With HSE06, we obtain for CsTlLi2Sn2S4 (Cm) (remark: doubtful: it relaxed to a cell whose proportions differ from the given one's by over 8%) a softest optical mode frequency at q = 0 (negative if unstable) of 20.14 cm-1.
With r2SCAN+U, we obtain for Na5V3F14 (P4/mnc) a formation energy from the elements of -3.1 eV per atom.